Calculated properties

crystal; symmetry; theory; result
CuAlTi2O6; #146; GGA-PBE; unit cell volume (hexagonal axes, 30 atoms) 301.5 Å³
molybdenum triiodide; #193; r2SCAN+U; "unit cell volume (8 atoms) 329.1 Å³; volume per atom 41.14 Å³"
zirconium tetraiodide; #215; rev-vdW-DF2; "volume of the unit cell 232.1 Å³; number of atoms in the cell 5"
Be2(BO3)(OH)·H2O; P1; r²SCAN; "unit cell volume 90.20 Å³; number of formula units Z 1; volume per atom 8.200 Å³"
LiCr2F6; #131; r2SCAN+U; conventional cell volume (18 atoms) 237.4 Å³
InAl5NAs5; #25; HSE06; unit cell volume (12 atoms) 253.8 Å³
Zn2AlSbN4; #82; r2SCANh; unit-cell volume (16 atoms) 193.4 Å³
Ta3Ti2C5; #12; r²SCAN; volume of the unit cell (Z = 2) 215.6 Å³